Crystal, Symmetry, Method, Result, lab value
ScCuCdP2, P3m1, r2SCAN+rVV10, density 5.13 g/cm³; energy above competing phases 45 meV/atom; cohesive energy 4.07 eV/atom; states at Fermi level 0.07 per eV per atom, -
Na2LiBiO4, P2/m, DFT (PBEsol), calculated least direct gap 1.01 eV, -
zincblende SiSn, -, DFT-LDA, energy of mixing from Sn and Si in the Fd-3m structure 135.5 meV/atom, -
tetragonal InMn2Ni4Sn, P4/mmm, r2SCAN meta-GGA, density 8.79 g/cm³; energy above competing phases 29 meV/atom; cohesive energy 4.07 eV/atom; states at Fermi level 0.62 per eV per atom, -
trigonal Au3LaO6, P-3m1, r2SCAN meta-GGA, density 8.98 g/cm³; energy above competing phases -11 meV/atom; cohesive energy 4.25 eV/atom, -
RhMo(OH)6, R3, r2SCAN+U+rVV10, density 4.47 g/cm³, -
rhombohedral Pb2ScSbO6 (lead scandium antimonate), R3, DD-RSH-CAM with spin-orbit coupling, calculated excess of the least direct gap over the band gap by DD-RSH-CAM 0.00 eV, -
orthorhombic ScO(OH) (scandium oxyhydroxide), Cmc21, HSE06+D3, calculated least direct gap 6.35 eV; density 3.15 g/cm³; energy above competing phases 15 meV/atom, "ScO(OH) (orthorhombic, Cmcm): density = 3020 kg/m³"